Calculated properties

With r2SCAN, we obtain for Y2TcRuSi2 (space group Pmn2_1, orthorhombic) a unit cell volume of 216.8 Å³, a number of formula units Z of 2 and a volume per atom of 18.07 Å³.

With PET-OMat-S (machine-learned potential), we obtain for ZnAl (space group Fd-3m) a unit cell volume (16 atoms) of 264.7 Å³ and a volume per atom of 16.54 Å³.

Calculations on Mg2RuGa3 (space group R-3m, rhombohedral) with PET-OMat-S (machine-learned potential) yield a unit cell volume (hexagonal axes) of 305.9 Å³ and a number of atoms in the cell of 18.

With PET-MAD-S 1.6+D3(BJ) (machine-learned potential), we obtain for Na2O (space group Fm-3m, cubic) a unit cell volume of 160.9 Å³ and a number of atoms in the cell of 12.